Computed values

r2SCAN+rVV10 gives β-NaFeO2-type zinc germanium nitride a density of 6.12 g/cm³, an energy above competing phases of -235 meV/atom and a cohesive energy of 4.23 eV/atom. r²SCAN predicts that melt-quenched amorphous Fe0.79W0.13Ta0.08 (remark: a learned potential made the glass) has a density of 10.594 g/cm³, a mean coordination of 12.71, a mean bond length of 2.653 Å and a formation energy of 0.209 eV/atom. r²SCAN predicts that MnFeN2 (space group P-4m2, No. 115) has a density of 5.34 g/cm³, an energy above competing phases of 52 meV/atom, a cohesive energy of 4.68 eV/atom and a states at Fermi level of 0.36 per eV per atom. r2SCAN+rVV10 predicts that Bi8Se7 (space group P-3m1) has a density of 8.12 g/cm³, an energy above competing phases of 6 meV/atom, a cohesive energy of 2.95 eV/atom and a states at Fermi level of 0.06 per eV per atom. r²SCAN predicts that Ag5Al2 (space group C2/c, No. 15) has a density of 8.48 g/cm³, an energy above competing phases of 19 meV/atom, a cohesive energy of 3.12 eV/atom and a states at Fermi level of 0.26 per eV per atom. r2SCAN+U predicts that Tl3MoF6 (space group R-3, No. 148) has a density of 7.12 g/cm³ and an energy above competing phases of -7 meV/atom. r²SCAN gives NiIr3 (space group P6_3/mmc, No. 194) a density of 19.48 g/cm³, an energy above competing phases of 98 meV/atom, a cohesive energy of 6.42 eV/atom and a states at Fermi level of 0.79 per eV per atom. r²SCAN gives Sr3Ti2VN6 (space group P4/nmm, No. 129) a density of 4.79 g/cm³, an energy above competing phases of 46 meV/atom, a cohesive energy of 5.51 eV/atom and a states at Fermi level of 0.12 per eV per atom. r²SCAN predicts that NH4CuAl2(NH3)F8 (space group P1) has a density of 2.77 g/cm³, an energy above competing phases of 65 meV/atom and a cohesive energy of 4.24 eV/atom. r2SCAN+rVV10 gives Ba3P (space group P-31m, No. 162) a density of 3.43 g/cm³, an energy above competing phases of 63 meV/atom, a cohesive energy of 3.29 eV/atom and a states at Fermi level of 1.01 per eV per atom. r2SCAN+U+rVV10 gives CaCu2O2 (space group I41/amd) a density of 5.19 g/cm³. r2SCAN+rVV10 gives NiRh4Bi5 (space group P6_3/mmc, No. 194) a density of 12.34 g/cm³, an energy above competing phases of 32 meV/atom, a cohesive energy of 4.25 eV/atom and a states at Fermi level of 0.60 per eV per atom. r²SCAN predicts that BaPt3Ge2 (space group P6/mmm) has a density of 12.17 g/cm³, a cohesive energy of 5.14 eV/atom and a states at Fermi level of 0.506 per eV per atom. r²SCAN predicts that Pd48Zn6As (space group Pmm2, No. 25) has a density of 11.24 g/cm³, an energy above competing phases of 46 meV/atom, a cohesive energy of 3.94 eV/atom and a states at Fermi level of 1.02 per eV per atom. r²SCAN gives ReB2-type ruthenium diboride a density of 7.66 g/cm³, a cohesive energy of 6.52 eV/atom and a states at Fermi level of 0.345 per eV per atom. When RuB2 (Pmmn) is measured, the density is 7.567 g/cm³ (X-ray). r²SCAN gives WPd3Au (space group Cm, No. 8) a density of 15.19 g/cm³, a mean distance to the nearest neighbour of 2.727 Å, a lattice constant a of 8.816 Å, a lattice constant b of 3.889 Å, a lattice constant c of 6.260 Å and a β of the conventional cell of 134.5 °. r²SCAN predicts that rocksalt zirconium carbide has a density of 6.56 g/cm³, an energy above competing phases of -65 meV/atom, a cohesive energy of 7.65 eV/atom and a states at Fermi level of 0.13 per eV per atom. When it is measured, the density is 6.7 g/cm³ (fcc) and the cohesive energy is 7.86 eV per atom (NaCl-type). r²SCAN gives hexagonal α-aluminum sulfide a density of 2.28 g/cm³, an energy above competing phases of -67 meV/atom and a cohesive energy of 4.45 eV/atom. Measurements on Al2S3 (P61) find a density of 2.32 g/cm³ (single crystal) and a cohesive energy of 4.59 eV per atom (heats of formation). r2SCAN+rVV10 gives LaVS4 (space group P-1, No. 2) a density of 4.36 g/cm³, an energy above competing phases of 72 meV/atom and a cohesive energy of 5.13 eV/atom. r2SCAN+rVV10 gives Zn2GaF8 (space group P-1, No. 2) a density of 4.58 g/cm³. r²SCAN predicts that MnFeGe2 (space group Amm2, No. 38) has a density of 6.86 g/cm³, an energy above competing phases of 86 meV/atom, a cohesive energy of 3.95 eV/atom and a states at Fermi level of 0.29 per eV per atom. r2SCAN+rVV10 gives Li2In2GeS6 (space group Cc, No. 9) a density of 3.42 g/cm³, an energy above competing phases of 1 meV/atom and a cohesive energy of 3.75 eV/atom. In the lab, it shows a density of 3.444 g/cm³ (monoclinic, calculated from X-ray cell). r2SCAN+rVV10 predicts that glassy Si0.51Mg0.31B0.18O1.6 (remark: a learned potential made the glass) has a density of 2.527 g/cm³, a Young's modulus of 73.663 GPa, a mean coordination of the cations of 4.052, a mean bond length of 1.734 Å and a formation energy of -2.893 eV/atom. r²SCAN gives CaSO4 (space group P6222) a density of 2.56 g/cm³, an energy above competing phases of 13 meV/atom and a cohesive energy of 5.09 eV/atom. As measured, it has a density of 2.61 g/cm³ (γ). As measured, CaSO4 (Cmcm) has a cohesive energy of 2887.8 kJ/mol (298.15 K, enthalpy of atomisation at 298 K). r²SCAN gives Hf2CN (space group R-3m, No. 166) a density of 13.19 g/cm³, an energy above competing phases of 9 meV/atom, a cohesive energy of 7.84 eV/atom and a states at Fermi level of 0.22 per eV per atom. r2SCAN+rVV10 predicts that glassy zirconium strontium oxynitride (Zr0.53Sr0.47O1.17N0.24) (remark: a learned potential made the glass) has a density of 4.792 g/cm³, a Young's modulus of 78.929 GPa, a mean coordination of the cations of 5.779, a mean bond length of 2.335 Å and a formation energy of -3.080 eV/atom. r2SCAN+rVV10 predicts that glassy La0.72Al0.28Ox (remark: a learned potential made the glass) has a density of 5.590 g/cm³, a Young's modulus of 79.641 GPa, a mean coordination of the cations of 5.912, a mean bond length of 2.342 Å and a formation energy of -3.574 eV/atom. r²SCAN predicts that Sr3Ni2O5 (space group Cmmm) has a density of 5.623 g/cm³, a mean distance to the nearest neighbour of 2.089 Å, a lattice constant a of 3.823 Å, a lattice constant b of 20.63 Å, a lattice constant c of 3.446 Å and a mean distance from the Ni site to its 4 nearest neighbours of 1.912 Å. r2SCAN+rVV10 predicts that Li2Rh2C (space group P4/mmm, No. 123) has a density of 6.11 g/cm³, an energy above competing phases of -28 meV/atom, a cohesive energy of 4.67 eV/atom and a states at Fermi level of 0.39 per eV per atom. r²SCAN predicts that Mn3Co3Ga2 (space group Pmmm, No. 47) has a density of 7.82 g/cm³, an energy above competing phases of 41 meV/atom, a cohesive energy of 3.90 eV/atom and a states at Fermi level of 0.53 per eV per atom. r²SCAN gives NbVN2 (space group P6_3/mmc, No. 194) a density of 7.19 g/cm³, an energy above competing phases of 69 meV/atom, a cohesive energy of 6.45 eV/atom and a states at Fermi level of 0.32 per eV per atom. a learned potential gives glassy Se0.697S0.153Si0.15 a density of 3.326 g/cm³, a number density of 31.217 atoms/nm³ and a mean coordination of 2.303.